{"compound": "iron boride (FeB2)", "space_group": "P6/mmm, No. 191", "method": "PBEsol", "unit cell volume (Z = 1) [Å³]": 21.16}
{"compound": "rhodium zinc germanide (RhZnGe)", "space_group": "I4/mmm, No. 139", "method": "r2SCAN", "unit cell volume (Z = 4) [Å³]": 179.0}
{"compound": "titanium oxide (Ti7O9)", "space_group": "C2/m, No. 12", "method": "r2SCAN", "unit cell volume [Å³]": 325.4, "number of atoms in the cell": 32, "volume per atom [Å³]": 10.17}
{"compound": "barium neodymium manganese sulfide (BaNd2MnS5)", "space_group": "I4/mcm, No. 140", "method": "r2SCAN", "unit cell volume [Å³]": 861.8, "number of formula units Z": 4, "volume per atom [Å³]": 23.94}
{"compound": "enargite-type Cu3PS4", "method": "PBE+D3", "unit cell volume [Å³]": 269.4, "number of formula units Z": 2}
{"compound": "Cd2STe", "space_group": "Pmc21", "method": "AM05", "unit cell volume (8 atoms) [Å³]": 237.3}
{"compound": "tetragonal TlS", "space_group": "I4/mcm", "method": "HSE06+D3", "unit cell volume [Å³]": 399.0, "number of formula units Z": 8, "volume per atom [Å³]": 24.94}
{"compound": "zinc telluride (ZnTe)", "space_group": "Pnma, No. 62", "method": "rev-vdW-DF2", "unit cell volume [Å³]": 234.4, "number of formula units Z": 4, "volume per atom [Å³]": 29.30}